1. orthorhombic calcium titanate: DFT (r2SCAN) net moment 0.00 μB/formula unit
2. CaPt2Al [Cmcm]: DFT (r2SCAN) total magnetic moment per formula unit 0.00 μB
3. thallium gallium diselenide [I4/mcm, #140]: r2SCAN+rVV10 magnetic moment 0.00 μB per formula unit
4. NiTa2S5 [Cmcm]: r2SCAN+rVV10 magnetic moment 0.00 μB/formula unit